Computed values

Within r2SCAN+rVV10, a 2D sheet of Ca2MnBr6 (space group C2/m) (1 monolayer) is found to have a cleavage energy of 0.17 J m⁻². Mobile electrons in TmCuPb (space group P6_3mc) was studied in DFT-HSE06, where its Seebeck coefficient S at T = 600 K and doping concentration 1e+18 cm⁻³ equals -19 uV/K, its Seebeck coefficient S at T = 600 K and doping concentration 1e+19 cm⁻³ equals -19 uV/K, its Seebeck coefficient S at T = 600 K and doping concentration 1e+20 cm⁻³ equals -19 uV/K and its Seebeck coefficient S at T = 600 K and doping concentration 1e+21 cm⁻³ equals -20 uV/K. BaAu2Ga2 (space group I4/mmm) (uniaxial strain ε = +0.75% along [001]) was studied in PET-OMat-S (machine-learned potential), where its lowest zone-centre optic mode frequency (negative when imaginary) equals 52.32 cm⁻¹. Holes in Mg3Si4O10(OH)2 (space group P-1) was studied in HSE06 with spin–orbit coupling (remark: The holes are so heavy that they may hop rather than move in bands, which the calculation assumes), where its Seebeck coefficient S at T = 300 K and doping concentration 1e+18 cm⁻³ equals 756 uV/K, its Seebeck coefficient S at T = 300 K and doping concentration 1e+19 cm⁻³ equals 558 uV/K, its Seebeck coefficient S at T = 300 K and doping concentration 1e+20 cm⁻³ equals 362 uV/K and its Seebeck coefficient S at T = 300 K and doping concentration 1e+21 cm⁻³ equals 180 uV/K. Holes in inverse spinel zinc orthostannate (space group Imma) was studied in r2SCAN with spin–orbit coupling, where its (PF/τ)_max (300 K) equals 24 ×10¹⁰ W/(m K² s), its (PF/τ)_max (600 K) equals 33 ×10¹⁰ W/(m K² s) and its (PF/τ)_max (900 K) equals 38 ×10¹⁰ W/(m K² s). Within DFT-HSE06, CaNi2O4 (space group Pnma) is found to have a calculated Eg (one spin channel) of 3.61 eV. Within DFT-r2SCAN, Zr6FeCu (space group I4/mmm) is found to have a density of states at the Fermi level of 0.70 per eV per atom. Mg3IrPt2In3 (space group P-62m) was studied in DFT-r2SCAN, where its interband contribution to ε2 at 0.5 eV equals 78, its interband contribution to ε2 at 0.75 eV equals 43, its interband contribution to ε2 at 1 eV equals 31, its interband contribution to ε2 at 1.25 eV equals 30, its interband contribution to ε2 at 1.5 eV equals 28 and its interband contribution to ε2 at 2 eV equals 14.